Computed values

1. Sr$_2$GeO$_4$ (Pna2$_1$), nitrogen at the oxygen position ($\mathrm{N_{O}}$), 4a position (0.25, 0.51, 0.36), optimal growth conditions for forming this defect: r²SCAN with HSE06 band edges formation energy at the VBM for charge state +3 -1.68 eV, formation energy at the VBM for charge state +2 -0.92 eV, formation energy at the VBM for charge state 0 2.42 eV, formation energy at the VBM for charge state -1 5.03 eV
2. BaCa(CO$_3$)$_2$ (P321), potassium at the barium position ($\mathrm{K_{Ba}}$), in the growth regime where the defect forms most readily: r²SCAN with HSE06 band edges (remark: further charges may be stable) formation energy at the VBM for charge state 0 0.78 eV, formation energy at the VBM for charge state -1 2.35 eV
3. chalcopyrite In$_{0.5}$Ga$_{0.5}$P, phosphorus self-interstitial ($\mathrm{P_{i}}$), in the growth regime where the defect forms most readily: r²SCAN with HSE06 band edges formation energy at the VBM for charge state +1 2.23 eV, formation energy at the VBM for charge state 0 3.22 eV, formation energy at the VBM for charge state -1 4.51 eV
4. C$_{18}$H$_{12}$Lu$_2$O$_{14}$ (P$\bar{1}$), carbon-site vacancy ($\mathrm{V_{C}}$), 2i, frac. coords. 0.13 0.45 0.08, atomic μ fixed by the host's decomposition phases: r²SCAN+rVV10 with HSE06 band edges (remark: further charges may be stable) formation energy at the VBM for charge state +1 0.59 eV, formation energy at the VBM for charge state 0 1.05 eV, formation energy at the VBM for charge state -1 5.17 eV
5. Bi$_2$Se$_2$S (R3m), nitrogen at the selenium position ($\mathrm{N_{Se}}$), 3a position (0, 0, 0.39), optimal growth conditions for forming this defect: r²SCAN+rVV10 with HSE06 band edges (remark: further charges may be stable) formation energy at the VBM for charge state +3 3.81 eV, formation energy at the VBM for charge state +2 3.64 eV, formation energy at the VBM for charge state +1 3.51 eV, formation energy at the VBM for charge state -1 3.56 eV
6. CaNb$_2$O$_4$ (Pbcm), sulfur at the oxygen position ($\mathrm{S_{O}}$), 4d position, fractional coordinates 0.49, 0.64, 0.25, optimal growth conditions for forming this defect: r²SCAN with HSE06 band edges (remark: further charges may be stable) formation energy at the VBM for charge state -2 5.38 eV
7. Bi$_{10}$Mo$_3$O$_{24}$ (C2), bismuth-on-molybdenum antisite defect ($\mathrm{Bi_{Mo}}$), Wyckoff 4c, x = 0.13, y = 0.96, z = 0.93, in the chemical potential limit that most favors the defect: r²SCAN with HSE06 band edges (remark: further charges may be stable) formation energy at the VBM for charge state -1 3.40 eV
8. Zn$_2$Sn$_2$As$_3$P (C2), oxygen at the arsenic position ($\mathrm{O_{As}}$), Wyckoff 4c, x = 0.25, y = 0.74, z = 0.78, in the chemical potential limit that most favors the defect: r²SCAN+rVV10 with HSE06 band edges (remark: further charges may be stable) formation energy at the VBM for charge state +1 1.68 eV, formation energy at the VBM for charge state 0 2.13 eV, formation energy at the VBM for charge state -1 2.56 eV, formation energy at the VBM for charge state -2 4.01 eV, formation energy at the VBM for charge state -3 5.48 eV
9. type-II clathrate Ge, boron substitutional ($\mathrm{B_{Ge}}$), 8a position (0.12, 0.12, 0.12), optimal growth conditions for forming this defect: r²SCAN with HSE06 band edges formation energy at the VBM for charge state 0 1.94 eV, formation energy at the VBM for charge state -1 2.01 eV
10. BeZnSi$_2$P$_4$ (I$\bar{4}$), oxygen at the phosphorus position ($\mathrm{O_{P}}$), in the growth regime where the defect forms most readily: r²SCAN with HSE06 band edges formation energy at the VBM for charge state +1 1.72 eV, formation energy at the VBM for charge state 0 3.11 eV, formation energy at the VBM for charge state -1 4.51 eV, formation energy at the VBM for charge state -2 7.21 eV
11. Cu$_3$PSe$_2$S$_2$ (Pmn2$_1$), nitrogen at the sulfur position ($\mathrm{N_{S}}$), in the growth regime where the defect forms most readily: r²SCAN with HSE06 band edges formation energy at the VBM for charge state 0 2.19 eV, formation energy at the VBM for charge state -1 2.25 eV
12. WOF$_4$ (I4), vanadium at the tungsten position, in the growth regime where the defect forms most readily: r²SCAN+rVV10 with HSE06 band edges formation energy at the VBM for charge state 0 2.37 eV, formation energy at the VBM for charge state -1 4.85 eV
13. BaAu$_2$P$_4$ (Fddd), hydrogen in an interstitial position ($\mathrm{H_{i}}$), in the growth regime where the defect forms most readily: r²SCAN with HSE06 band edges (remark: further charges may be stable) formation energy at the VBM for charge state +1 0.76 eV, formation energy at the VBM for charge state -1 2.10 eV
14. Ba$_2$AgSb (Fm$\bar{3}$m), carbon at the antimony position ($\mathrm{C_{Sb}}$), in the growth regime where the defect forms most readily: r²SCAN+rVV10 with HSE06 band edges formation energy at the VBM for charge state 0 4.18 eV, formation energy at the VBM for charge state -1 4.38 eV
15. IrS$_2$ (Pnma), selenium at the sulfur position ($\mathrm{Se_{S}}$), Wyckoff 4c, x = 0.49, y = 0.25, z = 0.72, in the chemical potential limit that most favors the defect: r²SCAN with HSE06 band edges formation energy at the VBM for charge state 0 -0.04 eV
16. Ba$_4$Bi$_2$O (I4mm), oxygen self-interstitial ($\mathrm{O_{i}}$), in the growth regime where the defect forms most readily: r²SCAN+rVV10 with HSE06 band edges (remark: further charges may be stable) formation energy at the VBM for charge state 0 1.98 eV